First-principles data

| compound | symmetry | method | calculated E_g [eV] |
|---|---|---|---|
| trigonal CeCs₂LaSe₄ | P3̄m1 | HSE | 2.97 |